DFT results

When Pt3Te8 (R-3) is calculated with r2SCAN+rVV10, the unit cell volume (hexagonal axes) is 828.0 Å³ and the number of atoms in the cell is 33.
We ran HSE06 on Ba2BiO3F (P4/nmm) and found that its unit cell volume is 282.9 Å³, its number of formula units Z is 2 and its volume per atom is 20.21 Å³.
When Mg4SbAs7 (P1) is calculated with PBEsol, the unit cell volume (12 atoms) is 331.8 Å³.
When niobium(III) bromide (P6_3/mcm) is calculated with r2SCAN+rVV10, the unit cell volume is 232.9 Å³, the number of atoms in the cell is 8 and the volume per atom is 29.11 Å³.
When CaF2-type nickel disilicide is calculated with PBE, the unit cell volume is 161.2 Å³ and the number of atoms in the cell is 12.
We ran PBE+D3(BJ) on NaAgGa2Br8 (Amm2) (remark: doubtful) and found that its unit cell volume (24 atoms) is 799.4 Å³.
When InCuNiSn (Pmm2) is calculated with PBE, the unit cell volume (8 atoms) is 146.1 Å³.
When FrLaS2 (P6_3/mmc) is calculated with r2SCAN+rVV10, the unit cell volume is 264.2 Å³ and the number of formula units Z is 2.
When CuCd2GaTe2S2 (C2) is calculated with PET-OMat-S (machine-learned potential), the unit cell volume (Z = 2) is 430.0 Å³.
When ZrTi2V6Mn3 (Immm) is calculated with HSE06, the unit cell volume is 324.6 Å³ and the number of formula units Z is 2.
We ran PBEsol on Eu2STe (R-3m) and found that its unit cell volume (hexagonal axes) is 331.0 Å³, its number of atoms in the cell is 12 and its volume per atom is 27.59 Å³.
We ran PBEsol on La2ErAg (I4/mmm) and found that its unit cell volume (16 atoms) is 465.9 Å³.
We ran r2SCAN+rVV10 on LiBaI3 (R-3c) and found that its unit cell volume (hexagonal axes) is 1087 Å³, its number of atoms in the cell is 30 and its volume per atom is 36.24 Å³.
We ran CHGNet 0.3.0+D3(BJ) (machine-learned potential) on nantokite (copper monochloride) and found that its unit cell volume (Z = 4) is 149.6 Å³.
When hafnium triselenide (P2_1/m) is calculated with r2SCAN+D4, the unit cell volume (Z = 2) is 191.4 Å³ and the volume per atom is 23.92 Å³.
We ran r2SCAN on Be3CdZn2Te6 (P3m1) and found that its unit cell volume is 319.2 Å³, its number of formula units Z is 1 and its volume per atom is 26.60 Å³.
We ran r2SCAN on CoIn2 (P4/mmm) and found that its unit cell volume (3 atoms) is 57.67 Å³.
When YAlO3 (R-3c) is calculated with PBEsol+U, the unit cell volume (hexagonal axes, 30 atoms) is 301.4 Å³ and the volume per atom is 10.05 Å³.
We ran PET-OMat-S (machine-learned potential) on D022 VNi3 and found that its unit cell volume (Z = 2) is 89.32 Å³.
When antifluorite Na2Se (Fm-3m) is calculated with HSE06, the unit cell volume (Z = 4) is 315.2 Å³ and the volume per atom is 26.27 Å³.
We ran CHGNet 0.3.0 (machine-learned potential) on SnGeO4 (I41/a) and found that its unit cell volume is 260.3 Å³ and its number of formula units Z is 4.
When Tl2SrTe2 (P4/nmm) is calculated with optB86b-vdW, the unit cell volume (10 atoms) is 351.4 Å³.
When vanadium(III) oxyfluoride (Pnma) is calculated with PBEsol, the unit cell volume is 116.2 Å³ and the number of formula units Z is 4.
We ran r2SCAN on CsAcS2 (P6_3/mmc) and found that its unit cell volume (Z = 2) is 281.6 Å³ and its volume per atom is 35.20 Å³.
We ran PBEsol+D3(BJ) on Li2AgAl (F-43m) and found that its unit cell volume (Z = 4) is 227.3 Å³ and its volume per atom is 14.21 Å³.
When MgCd4Se5 (I-4m2) is calculated with LDA, the unit cell volume (20 atoms) is 544.3 Å³ and the volume per atom is 27.21 Å³.
When CuAgCdSnS2Se2 (P1) is calculated with PET-OMat-S (machine-learned potential), the unit cell volume is 200.8 Å³ and the number of formula units Z is 1.
We ran PBE on Sn11Si (Cm) and found that its unit cell volume is 846.3 Å³ and its number of atoms in the cell is 24.
When CdHg2SeTe2 (P3m1) is calculated with r2SCAN+D3(BJ), the unit cell volume (Z = 1) is 196.8 Å³.
When YGeSi (Cmcm) is calculated with PBEsol, the unit cell volume is 240.7 Å³, the number of formula units Z is 4 and the volume per atom is 20.05 Å³.
When Hg3SSe2 (P3m1) is calculated with r2SCAN, the unit cell volume is 340.7 Å³ and the number of formula units Z is 2.
We ran PET-OMat-S (machine-learned potential) on V2Ir3Zn (P4/mmm) and found that its unit cell volume (Z = 1) is 84.24 Å³ and its volume per atom is 14.04 Å³.